Calculated properties

r2SCAN with HSE06 band edges gives a F substitutional on Se in orthorhombic Cu$_2$GeSe$_4$Sr (Ama2, No. 40) (Wyckoff position 4b at (0.25, 0.05, 0.25), most favourable chemical potential limit for the defect) a formation energy with Fermi level in mid gap of 2.17 eV. vdW-DF2 gives AuPS2 (Pm) (+1% biaxial strain in the (100) plane) a lowest optical phonon at the zone centre (negative if imaginary) of 71.25 cm⁻¹. r2SCAN predicts that trigonal CaGa$_2$Si$_2$ (P$\bar{3}$m1, No. 164) has an electrons per atom (filled shells, Ga 4s) of 1.0, a band centre from the Fermi level (filled shells, Ga 4s) of -7.34 eV, an electrons per atom (filled shells, Ga 4p) of 2.0, a band centre from the Fermi level (filled shells, Ga 4p) of -4.50 eV, an electrons per atom (filled shells, Si 3p) of 3.3 and a band centre from the Fermi level (filled shells, Si 3p) of -2.95 eV. r2SCAN gives tetragonal Cu$_3$O$_4$Si (I$\bar{4}$2m, No. 121) a site moments (O) of 0.05 μB. r2SCAN+rVV10 gives the (101) surface of Nb5SiSb2 (I4/mcm) a surface energy of 1.9 J/m². PBEsol+DMFT predicts that a N substitutional on O (next to 2 W) in orthorhombic O$_4$TiW (Pmc2$_1$, No. 26) (1 in every 16 substituted) has a largest lasting moment of a d shell in the paramagnet of 0.065 μB and a largest instantaneous moment of a d shell of 1.231 μB. r2SCAN+rVV10 predicts that orthorhombic AgInSTe (I2$_1$2$_1$2$_1$, No. 24) has a volume of 28 Å³ per atom. r2SCAN gives RbZn2(BO3)Cl2 (R32) (at 300 K) a median speed (heat carriers) of 1.7 km/s. r2SCAN predicts that tetragonal Hg$_2$MgZr (P4/mmm, No. 123) has an interband ε2 (3 eV) of 21 and an interband ε2 (5 eV) of 3.9. r2SCAN gives orthorhombic GeInS$_5$Sr$_2$ (Cmc2$_1$, No. 36) an elastic constant (C11) of 123 GPa, an elastic constant (C12) of 37.1 GPa, an elastic constant (C13) of 27.0 GPa, an elastic constant (C22) of 63.1 GPa, an elastic constant (C23) of 37.2 GPa and an elastic constant (C33) of 58.0 GPa. r2SCAN+rVV10 gives tetragonal Al$_2$SiTe (I$\bar{4}$2d, No. 122) a nearest neighbours (Al–Si) of 2.43 Å and a nearest neighbours (Al–Te) of 2.74 Å. HSE06 gives hole carriers in tetragonal AgErS$_2$ (I4$_1$md, No. 109) a Seebeck coefficient at 900 K (doping 1e+18 per cm³) of 688 μV/K, a Seebeck coefficient at 900 K (doping 1e+19 per cm³) of 490 μV/K, a Seebeck coefficient at 900 K (doping 1e+20 per cm³) of 293 μV/K and a Seebeck coefficient at 900 K (doping 1e+21 per cm³) of 104 μV/K. r2SCAN predicts that orthorhombic KO$_{13}$P$_4$Ta (P2$_1$2$_1$2$_1$, No. 19) has an elastic constant (C44) of 17.2 GPa, an elastic constant (C55) of 51.5 GPa and an elastic constant (C66) of 45.2 GPa. r2SCAN predicts that Zn2NI (Pnma) has an energy above hull of 0.0 meV/atom, a cohesive energy of 2.59 eV/atom, a density of 5.69 g/cm³ and a formation energy with spin-orbit coupling of -0.335 eV/atom. PET-MAD-S 1.6 (machine-learned potential) predicts that trigonal BaCaGe$_2$Hg$_2$ (P$\bar{3}$m1, No. 164) (1/1 SL) has a formation energy of -0.6 eV per atom. r2SCAN+rVV10 gives orthorhombic Ba$_3$O$_8$Ti$_3$ (Cmcm, No. 63) a largest atomic moment of 0.44 μB, a magnetisation of 0.11 T and a size of the spin polarisation at Fermi level of 75 %. r2SCAN predicts that Mg3Ru2Ga3 (P-62m) has a volume of 16 Å³ per atom. PBEsol predicts that LiInCu4 (F-43m) has a bulk modulus of 106 GPa. r2SCAN gives HoBi2O4I (P4/mmm) (remark: 4f levels left out) an energy above hull of 0.0 meV/atom, a density of 8.75 g/cm³ and a formation energy with spin-orbit coupling of -2.018 eV/atom. r2SCAN gives monoclinic MgMn$_4$S$_8$Zn (C2/m, No. 12) a states at the Fermi level of 0.072 per eV per atom. r2SCAN gives amorphous iron-zirconium-molybdenum-boron (58 at.% Fe, 11 at.% Zr, 5 at.% Mo and 26 at.% B) (remark: a learned potential made the glass) a density of 7.212 g/cm³ and a formation energy of -0.046 eV/atom. r2SCAN+rVV10 predicts that the (01-12) surface of LuHf3NiIr3Bi4 (R3m) (no spin) has a surface energy of 1.7 J/m². r2SCAN gives tetragonal AuNb$_4$Ta$_4$ (I4/mmm, No. 139) a nearest neighbours (Ta–Ta) of 2.82 Å, a nearest neighbours (Ta–Nb) of 2.85 Å and a nearest neighbours (Ta–Au) of 2.87 Å. r2SCAN predicts that monoclinic Ga$_2$SiSr$_2$ (C2/m, No. 12) has an elastic constant (C11) of 78.5 GPa, an elastic constant (C12) of 22.8 GPa, an elastic constant (C13) of 27.2 GPa, an elastic constant (C22) of 97.3 GPa, an elastic constant (C23) of 28.2 GPa and an elastic constant (C33) of 78.4 GPa.